Calculated properties

compound & space group & functional & result \\
\hline
ZrTiCo$_{2}$ & No. 225 & N12 & unit cell volume (16 atoms) 227.2 Å³ \\
MnP-type zirconium monotelluride & - & OFR2 & unit cell volume 192.9 Å³; number of atoms in the cell 8; volume per atom 24.11 Å³ \\
Y$_{2}$Ni$_{2}$In & No. 71 & r²SCAN & unit cell volume (Z = 2) 199.5 Å³; volume per atom 19.95 Å³ \\
Pb$_{2}$AlTaO$_{6}$ & No. 225 & GGA-PBEsol & unit cell volume 480.1 Å³; number of formula units Z 4 \\
Hg$_{2}$Zn$_{3}$S$_{4}$Te & No. 8 & PET-OMAD-S (machine-learned potential) & unit cell volume 465.5 Å³; number of formula units Z 2; volume per atom 23.28 Å³ \\
Zr$_{2}$MoBN$_{2}$ & No. 63 & r²SCAN & unit cell volume (24 atoms) 275.8 Å³ \\
bixbyite indium sesquioxide & - & GGA-PBEsol & unit cell volume (80 atoms) 1049 Å³ \\
Pb$_{2}$BrF$_{3}$ & No. 164 & GGA-PBE & unit cell volume 120.0 Å³; number of formula units Z 1 \\
Hf2ZrGeO8 & I-42m & MACE-MPA-0 (machine-learned potential) & unit cell volume (24 atoms) 267.1 Å³; volume per atom 11.13 Å³ \\
CuPdAu7 & P312 & PET-OMAD-S (machine-learned potential) & unit cell volume (9 atoms) 145.0 Å³ \\
h-BN-type zinc monoxide & - & HSE & unit cell volume (4 atoms) 45.68 Å³; volume per atom 11.42 Å³ \\
CaCl2 & Fm-3m & GGA-PBEsol & unit cell volume 290.7 Å³; number of atoms in the cell 12 \\